DFT results

According to r2SCAN, Y₂AuCu [P4/mmm] has a unit cell volume of 88.05 Å³ and a number of atoms in the cell of 4.